At the MACE-MPA-0 (machine-learned potential) level, Co1 Cu1 Pt4 Ru2 in C222 shows a cell volume of 228.0 Å³ and a number of atoms in the cell of 16.
According to r2SCAN meta-GGA, Cu1 Ga1 Zn2 in P4/mmm has a unit cell volume (4 atoms) of 56.83 Å³ and a volume per atom of 14.21 Å³.
At the HSE12s+SOC level, Al1 La1 Ni4 in Cmmm shows a cell volume V of 174.9 Å³, a number of atoms in the cell of 12 and a volume per atom of 14.57 Å³.
According to GGA-PBEsol, S2 Zr1 in Pbca has a unit cell volume of 463.5 Å³, a number of atoms in the cell of 24 and a volume per atom of 19.31 Å³.
According to MS-B86bl, Au1 Cl1 I1 K1 in Cm has a unit cell volume of 413.3 Å³, a number of atoms in the cell of 8 and a volume per atom of 51.66 Å³.
According to HISS, Ir1 N1 Ti2 in R-3m has a unit cell volume (hexagonal axes, Z = 3) of 144.7 Å³.
According to r2SCAN meta-GGA, As1 In3 P2 in Imm2 has a unit cell volume of 319.6 Å³ and a number of atoms in the cell of 12.
According to GGA-PBEsol, NiAg2Si in I4/mmm has a unit cell volume of 112.9 Å³, a number of atoms in the cell of 8 and a volume per atom of 14.12 Å³.
According to DFT-LDA, Al2 Ba1 Si2 in I4/mmm has a unit-cell volume of 209.0 Å³ and a number of formula units Z of 2.
According to Stillinger-Weber (force field), S1 Se1 Te1 Zn3 in P3m1 has a unit-cell volume (Z = 2) of 285.6 Å³.
At the r2SCAN meta-GGA level, Ca2 O7 Rb10 in C2 shows a cell volume (Z = 2) of 979.6 Å³ and a volume per atom of 25.78 Å³.
According to optB88-vdW, Ca2 Cl2 S1 in P-3m1 has a conventional cell volume of 127.1 Å³, a number of formula units Z of 1 and a volume per atom of 25.41 Å³.
At the r²SCAN+rVV10 level, Au1 Pr1 Sb2 in P4/nmm shows a volume of the conventional unit cell (Z = 2) of 203.8 Å³ and a volume per atom of 25.48 Å³.
According to MACE-MPA-0+D3(BJ) (machine-learned potential), antiperovskite Sr3SnO in Pm-3m has a unit cell volume (Z = 1) of 132.6 Å³.
At the r²SCANh level, La2 O2 Te1 in I4/mmm shows a cell volume V of 224.2 Å³ and a number of formula units Z of 2.
According to r²SCAN+SOC, Al3 B1 P3 Sb1 in P3m1 has a volume of the unit cell of 161.9 Å³, a number of formula units Z of 1 and a volume per atom of 20.24 Å³.
At the HSE06 hybrid DFT level, Mg4 Ni1 Pd7 Zr4 in Cm shows a cell volume (Z = 2) of 561.4 Å³ and a volume per atom of 17.54 Å³.
According to PET-OMat-S+D3(BJ) (machine-learned potential), Ge1 Se12 Sn5 in C2 has a unit cell volume of 1191 Å³ and a number of atoms in the cell of 36.
According to r2SCAN meta-GGA, Ge2 Mg3 O8 Zn1 in R-3m has a unit cell volume (hexagonal axes, 42 atoms) of 424.1 Å³.
According to vdW-DF-cx, Cr1 Li1 O4 Rb1 in P31c has a unit-cell volume of 232.9 Å³ and a number of atoms in the cell of 14.
At the MEAM (force field) level, C in C2/m (remark: doubtful: it relaxed to a cell whose proportions differ from the given one's by over 8%) shows a conventional cell volume (12 atoms) of 72.22 Å³.
At the revPBE level, O6 Re1 W1 in P4/mmm shows a unit cell volume (8 atoms) of 110.8 Å³ and a volume per atom of 13.85 Å³.
According to r²SCAN+rVV10, Na1 O4 Ru2 in P-1 has a unit cell volume (14 atoms) of 167.0 Å³.
According to r2SCAN meta-GGA, HgZnSSe in Pmm2 has a volume of the unit cell of 96.96 Å³ and a number of formula units Z of 1.
According to MS-PBEl, Ti2NbRuN4 in P-6m2 has a conventional cell volume (8 atoms) of 81.33 Å³.
At the revPBE+D3 level, trigonal Te shows a cell volume V of 92.85 Å³ and a number of atoms in the cell of 3.
According to r2SCAN meta-GGA, Ca3 O6 Te1 in R-3 has a cell volume (hexagonal axes, 60 atoms) of 844.2 Å³ and a volume per atom of 14.07 Å³.
At the r²SCAN+D3(BJ) level, F2 K1 Na1 in R-3m shows a cell volume (hexagonal axes, 12 atoms) of 178.3 Å³.
At the optB88-vdW level, cubic CaZrO3 in Pm-3m shows a unit cell volume of 70.75 Å³ and a number of atoms in the cell of 5.
At the SevenNet-l3i5 (machine-learned potential) level, Cd4FeOSe4 in I-4 shows a unit cell volume (Z = 2) of 506.9 Å³.
At the PET-MAD-S 1.6 (machine-learned potential) level, N3 Nb1 V2 in P-6m2 shows a cell volume V (Z = 1) of 55.98 Å³.
At the vdW-DF-cx level, PbSnI4 in P2/m shows a volume of the conventional unit cell (6 atoms) of 244.6 Å³ and a volume per atom of 40.76 Å³.